Computed values

| Formula | Symmetry | Method | Result |
|---|---|---|---|
| Co3Cu4 | I4mm | r²SCAN | unit cell volume (Z = 2) 157.7 Å³ |
| Hf2Ta2C3 | R-3m, No. 166 | r²SCAN | unit-cell volume (hexagonal axes) 274.1 Å³; number of atoms in the cell 21 |
| TaNbP2 | P-6m2 | GGA-PBE | conventional cell volume 63.93 Å³; number of formula units Z 1 |
| alpha-NiMoO4 | C2/m, No. 12 | r2SCAN+rVV10 | unit cell volume (Z = 8) 576.8 Å³; volume per atom 12.02 Å³ |
| antiperovskite Mn3NiN | - | r²SCAN | volume of the conventional unit cell 58.40 Å³; number of atoms in the cell 5 |
| HfReP | P-62m, No. 189 | r²SCAN | conventional cell volume 136.9 Å³; number of formula units Z 3 |
| Ga3Al4As4Sb3 | R3m, No. 160 | r²SCAN | unit-cell volume (hexagonal axes) 1067 Å³; number of atoms in the cell 42 |
| ThTeI2 | Pnma | r2SCAN+D4 | volume of the conventional unit cell 670.6 Å³; number of atoms in the cell 16; volume per atom 41.91 Å³ |